First-principles data

When Rb2CoS3 in C2/m (compare: mixture) is calculated with LDA, the calculated LDA band gap is 0.00 eV.

We ran LDA on PdSn$_{4}$ in Ccce, no. 68 (compare: mixture) and found that its calculated LDA band gap is 0.00 eV.